## KCd2F6 in P-31m, No. 162
r²SCAN results
calculated band gap of the insulating spin channel: 5.52 eV

## K3Mn2I8 in R-3m
r2SCAN+U+rVV10 results
calculated band gap of the insulating spin channel: 3.70 eV